Calculated properties

## orthorhombic FePd5 [Cmmm, No. 65]
r²SCAN results
Fe-projected mean phonon frequency: 156 1/cm
Pd-projected mean phonon frequency: 146 1/cm

## triclinic C16H10CdCl2N10S2 [P-1, No. 2]
r2SCAN+rVV10 results
principal EFG component Vzz at the Cd site: 8.48 ×10²¹ V/m²
cadmium electric field gradient (EFG) asymmetry parameter: 0.49
principal EFG component Vzz at the S site: 21.0 ×10²¹ V/m²
sulfur electric field gradient (EFG) asymmetry parameter: 0.17
S quadrupolar coupling constant CQ (absolute value): 35.3 MHz
frequency of the uppermost S NQR line: 17.7 MHz

## La2CuGaSe5 [Cmc21], Se vacancy, site 4a at 0 0.31 0.34
r2SCAN+rVV10 with HSE06 band edges results
(2+/0) defect level above the top of the valence band: 0.78 eV
(2+/0) defect level below the bottom of the conduction band: 0.62 eV

## orthorhombic MgGeS3 [C222_1, No. 20], nonmagnetic calculation
r2SCAN+rVV10 results
ΔEf: -0.89 eV per atom

## monoclinic La2Mg2Sb3 [C2/m, No. 12]
r2SCAN+rVV10 results
per-atom electron population of the occupied Sb(5p) states: 4.2
Sb 5p-band center vs. EF (occupied states): -2.94 eV

## monoclinic ZrFeZn11 [C2/m, No. 12]
r²SCAN results
ΔEf: -0.12 eV per atom

## cubic U3Pt3Sb4 [I-43d, No. 220]
r²SCAN results
site-resolved magnetic moment (Pt): 0.00 μB

## hexagonal NaBeAs [P6_3/mmc, No. 194], (0001) facet, half a layer of Na termination above BeAs, from the bulk band edges
HSE06 results
VBM depth below vacuum: 2.17 eV

## orthorhombic ErMnO3, at T = 300 K
r2SCAN+U results
lattice component of thermal conductivity (κl): 5.1 W m-1 K-1
kL (no isotope scattering): 5.1 W m-1 K-1
polycrystalline lattice thermal conductivity (100 nm grain size): 3.7 W m-1 K-1
lattice heat diffusivity: 1.7 mm²/s
isochoric volumetric heat capacity: 2.93 MJ/(m³ K)
Cv-weighted anharmonic phonon linewidth as % of frequency: 2.0

## rhombohedral Ca8AsP3I4 [R-3m, No. 166], point defect As(P), in the growth limit that most favours this defect
r2SCAN+rVV10 with HSE06 band edges results
charge-state +1 formation energy (EF at the VB maximum): -0.22 eV
charge-state 0 formation energy (EF at the VB maximum): -0.03 eV

## U2SbO2 [I4/mmm]
r²SCAN results
principal EFG component Vzz at the Sb site: -2.20 ×10²¹ V/m²
antimony electric field gradient (EFG) asymmetry parameter: 0.79
Sb quadrupolar coupling constant CQ (absolute value): 28.9 MHz
frequency of the uppermost Sb NQR line: 7.93 MHz
principal EFG component Vzz at the O site: -0.47 ×10²¹ V/m²
oxygen electric field gradient (EFG) asymmetry parameter: 0.11

## monoclinic Pb3BiV3O12 [Cc, No. 9]
vdW-DF2 results
atomic volume: 18.0 A^3/atom